First-principles data

formula  space group  system  functional  remark  result
dysprosium vanadium oxide Dy5V2O12  P-1  -  r²SCAN+U  -  net moment without 4f moments 0.00 μB per formula unit
strontium phosphide SrP3  C2/m  O-for-P substitution (OP), 8j site at (0.15, 0.25, 0.99)  r²SCAN with HSE06 band edges  further charges may be stable  transition level above valence band (+1/-1) 0.19 eV; transition level below conduction band (+1/-1) 0.78 eV